According to r2SCAN, Ti3NbC4 (Cmmm) has a spin polarisation of the current, negative for the minority spin of 0.00 %, a lowest plasma frequency of any direction of 5.11 eV, a highest plasma frequency of any direction of 5.19 eV, a resistivity times mean free path of 12.6 10⁻¹⁶ Ω m², a resistivity times mean free path, along the best axis of 12.5 10⁻¹⁶ Ω m² and a resistivity times mean free path, along the worst axis of 12.8 10⁻¹⁶ Ω m².